Calculated properties

rhombohedral magnesium zirconium trioxide (MgZrO3) (R3c), (11-20)-oriented surface, against: SiC | band alignment (HSE06, as a correction to r²SCAN) | CBO with respect to cubic SiC (HSE06) 2.65 eV | Ev(cubic SiC) − Ev at the HSE06 level 1.64 eV | lower of the HSE06 electron and hole injection barriers from cubic SiC at the lowest-energy surface 1.64 eV